Simulation summary

Bi1 Sb3 Tl4 (I4/mmm) by HSE06+D3(BJ) => lowest Γ-point phonon frequency excluding acoustic modes (imaginary reported as negative) -76.52 1/cm
B2 Ca3 O6 (P-1) by r²SCAN shifted to the HSE06 gap => refractive index extrapolated to infinite wavelength 1.71, high-frequency relative permittivity 2.93, real part of the complex refractive index at 589 nm 1.73, double refraction at long wavelengths 0.063, birefringence at 589 nm 0.065, Vd 60